First-principles data

Q: What does BEEF-vdW give for Ag4In3 in I4mm?
A: The ΔH_f is 0.02 eV/atom.

Task: estimate the HSE06 result for orthorhombic In₃As₂Sb in Immm, No. 71.
Answer: ΔH_f -0.04 eV/atom

Task: estimate the r2SCAN+rVV10 result for Tl4Pm3BiS8 in R-3m.
Answer: ΔH_f -1.40 eV/atom

Q: What does r2SCAN+U give for triclinic NbVF₆ in P1̄, No. 2?
A: The ΔH_f is -3.18 eV/atom.

Q: What does PET-MAD-S 1.6 (machine-learned potential) give for rhombohedral Hf₂ZrN₂ in R3̄m, No. 166?
A: The ΔH_f is -1.59 eV/atom.

Q: What does r2SCAN give for cubic AlCr₂S₄ in Fd3̄m, No. 227?
A: The ΔH_f is -1.08 eV/atom.

Task: estimate the PET-OMAD-S (machine-learned potential) result for rhombohedral MoIr in R3̄m, No. 166.
Answer: ΔH_f -0.12 eV/atom

Task: estimate the r2SCAN result for monoclinic LiGd(CO₃)₂ in C2/c, No. 15.
Answer: ΔH_f -2.29 eV/atom

Q: What does r2SCAN give for ZnCd3SeS2Te in Cm?
A: The ΔH_f is -0.70 eV/atom.

Task: estimate the PBEsol result for KCaSb in P63/mmc.
Answer: ΔH_f -0.75 eV/atom

Task: estimate the r2SCAN result for tetragonal Fe₃Ni₁₂Al in P4/mmm, No. 123.
Answer: ΔH_f -0.20 eV/atom

Task: estimate the r2SCAN result for orthorhombic ordered In₀.₅Ga₀.₅O in Pbca, No. 61.
Answer: ΔH_f -1.51 eV/atom

Q: What does PBEsol give for orthorhombic Sr₃ZnO₄ in Cmmm, No. 65?
A: The ΔH_f is -2.33 eV/atom.

Task: estimate the r2SCAN result for Cu2Zn3(AsO4)4 in P1.
Answer: ΔH_f -1.21 eV/atom

Task: estimate the MACE-MPA-0 (a learned potential that was trained on PBE), at its own relaxed structure and not DFT's result for hexagonal ZrCl₃ in P6₃/mcm, No. 193.
Answer: ΔH_f -1.76 eV/atom
When ZrCl3 (phase not stated) is measured, the formation enthalpy is -179 kcal/mol (single crystal, 298.15 K).

Task: estimate the r2SCAN result for CuTe2 in Pa-3.
Answer: ΔH_f -0.01 eV/atom